Compound; Symmetry; Method; Remark; Result
VZrO4; P2/c, no. 13; r2SCAN+U; without LO-TO splitting; highest phonon wavenumber at q = 0 (without LO–TO splitting) 780 cm-1
Rh4MoTi5; P4/mmm, no. 123; r2SCAN meta-GGA; -; DOS(EF) 0.83 per eV per atom